r2SCAN with HSE06 band edges run on strontium stannate (Cmcm, no. 63), Sn interstitial, in the growth limit that most favours this defect (remark: further charges may be stable) finished: energy of defect formation with the Fermi level at the gap centre = 3.92 eV
DFT-HSE06 run on (NH4)2NaFeF6 (Fm-3m) finished: theoretical smallest direct band-gap energy E_g,dir = 5.25 eV
r2SCAN+rVV10 run on Rb3CuCl4 (Pmn2_1, no. 31) finished: distance to the convex hull = 94 meV per atom, cohesive energy E_c = 3.27 eV/atom, density = 2.70 g/cm^3
optPBE-vdW run on Na4AgCl5 (R-3m, no. 166) finished: ΔH_f = -1.76 eV/atom
DFT-r2SCAN run on Au3GaAl (Pmmn, no. 59) finished: mean Bader effective charge Q_B of Au = -0.88 e, mean Bader effective charge Q_B of Ga = 0.63 e, mean Bader effective charge Q_B of Al = 2.02 e
PET-OMAD-S (machine-learned potential) run on Y2PtAu (Fm-3m, no. 225) finished: compression modulus = 105 GPa
DFT-r2SCAN run on lithium niobate-type magnesium titanate finished: distance to the convex hull = 21 meV per atom, cohesive energy E_c = 6.20 eV/atom, density = 3.92 g/cm^3; vs experiment: MgTiO3 (geikielite, R-3): density 4.05 g/cm³ (natural mineral, specific gravity)
DFT-r2SCAN run on KVO2(SO4) (P212121) finished: dE_g/dP = 72.5 meV/GPa, theoretical slope of E_g versus the natural logarithm of volume = -1.99 eV, theoretical volume deformation potential of the minimum direct band gap = -2.24 eV, bulk modulus (K) = 27.5 GPa
r2SCAN+rVV10 run on amorphous As24S76 (remark: a learned potential made the glass) finished: average Born dynamical charge of arsenic = 1.78 e, average Born dynamical charge of sulfur = -0.56 e
DFT-r2SCAN run on BaSn(AsO4)2 (C2/m) finished: mean atomic volume = 15.2 Å³/atom
r2SCAN+D3(BJ) run on In2Ga2Se2STe (Cm, no. 8) finished: electron effective mass m* = 0.16 m₀
DFT-r2SCAN run on Ti8Mo2Os (C2/m, no. 12) finished: free-carrier plasma energy without interband screening = 2.94 eV, minimum unscreened ħω_p over polarizations = 2.87 eV, lowest plasmon frequency = 18.83 eV, percentage of solar radiation absorbed by an opaque slab = 40 %, T_lum (film thickness 10 nm) = 20 %, width of the hyperbolic region = 0.00 eV